{"compound": "AgMg₇", "space_group": "#139", "method": "DFT-r2SCAN", "imaginary part of the interband dielectric function at 3 eV": 2.2, "imaginary part of the interband dielectric function at 5 eV": 0.62}
{"compound": "ordered Mg₀.₇₅Zn₀.₂₅Ga₃", "space_group": "#123", "method": "DFT-r2SCAN", "imaginary part of the interband dielectric function at 3 eV": 6.7, "imaginary part of the interband dielectric function at 5 eV": 1.6}
{"compound": "Ni₄P₄Ti₅", "space_group": "#87", "method": "DFT-r2SCAN", "imaginary part of the interband dielectric function at 3 eV": 14, "imaginary part of the interband dielectric function at 5 eV": 9.9}
{"compound": "Fe₅Hf₄V", "space_group": "#123", "method": "DFT-r2SCAN", "imaginary part of the interband dielectric function at 0.5 eV": 71, "imaginary part of the interband dielectric function at 0.75 eV": 40, "imaginary part of the interband dielectric function at 1 eV": 27, "imaginary part of the interband dielectric function at 1.25 eV": 28, "imaginary part of the interband dielectric function at 1.5 eV": 22, "imaginary part of the interband dielectric function at 2 eV": 21}
{"compound": "ordered Mg₀.₇₅Zn₀.₂₅Zr₃", "space_group": "#123", "method": "DFT-r2SCAN", "imaginary part of the interband dielectric function at 3 eV": 18, "imaginary part of the interband dielectric function at 5 eV": 5.6}
{"compound": "NbVRh", "space_group": "Imma", "method": "DFT-r2SCAN", "imaginary part of the interband dielectric function at 0.5 eV": 111, "imaginary part of the interband dielectric function at 0.75 eV": 60, "imaginary part of the interband dielectric function at 1 eV": 49, "imaginary part of the interband dielectric function at 1.25 eV": 43, "imaginary part of the interband dielectric function at 1.5 eV": 43, "imaginary part of the interband dielectric function at 2 eV": 34}
{"compound": "Ba₂Ga₄InSn₃", "space_group": "#115", "method": "DFT-r2SCAN", "imaginary part of the interband dielectric function at 0.5 eV": 62, "imaginary part of the interband dielectric function at 0.75 eV": 39, "imaginary part of the interband dielectric function at 1 eV": 25, "imaginary part of the interband dielectric function at 1.25 eV": 19, "imaginary part of the interband dielectric function at 1.5 eV": 20, "imaginary part of the interband dielectric function at 2 eV": 28}
{"compound": "C₃Hf₄N₂Sc", "space_group": "#166", "method": "DFT-r2SCAN", "imaginary part of the interband dielectric function at 3 eV": 8.5, "imaginary part of the interband dielectric function at 5 eV": 8.0}
{"compound": "Ca2Pt4GaGe3", "space_group": "P-4m2", "method": "DFT-r2SCAN", "imaginary part of the interband dielectric function at 0.5 eV": 89, "imaginary part of the interband dielectric function at 0.75 eV": 57, "imaginary part of the interband dielectric function at 1 eV": 40, "imaginary part of the interband dielectric function at 1.25 eV": 25, "imaginary part of the interband dielectric function at 1.5 eV": 20, "imaginary part of the interband dielectric function at 2 eV": 13}
{"compound": "ScPd3Au4", "space_group": "Immm", "method": "DFT-r2SCAN", "imaginary part of the interband dielectric function at 0.5 eV": 83, "imaginary part of the interband dielectric function at 0.75 eV": 35, "imaginary part of the interband dielectric function at 1 eV": 25, "imaginary part of the interband dielectric function at 1.25 eV": 23, "imaginary part of the interband dielectric function at 1.5 eV": 19, "imaginary part of the interband dielectric function at 2 eV": 23}
{"compound": "Ba₂BiGaO₆", "space_group": "#225", "method": "DFT-r2SCAN", "imaginary part of the interband dielectric function at 0.5 eV": 2.2, "imaginary part of the interband dielectric function at 0.75 eV": 2.7, "imaginary part of the interband dielectric function at 1 eV": 2.3, "imaginary part of the interband dielectric function at 1.25 eV": 2.1, "imaginary part of the interband dielectric function at 1.5 eV": 1.9, "imaginary part of the interband dielectric function at 2 eV": 1.7}
{"compound": "GaIrNb", "space_group": "#189", "method": "DFT-r2SCAN", "imaginary part of the interband dielectric function at 3 eV": 20, "imaginary part of the interband dielectric function at 5 eV": 18}